{"formula": "monoclinic IrPt2PdSi4", "sg": "Pm", "xc": "DFT (r2SCAN)", "unit-cell volume (8 atoms) [Å³]": 118.3, "volume per atom [Å³]": 14.79}